Simulation summary

At the r²SCAN, harmonic, at constant volume level, Hf3ZnO (Cmcm) shows a harmonic heat capacity at 298 K by r2SCAN of 114.5 J/(mol K).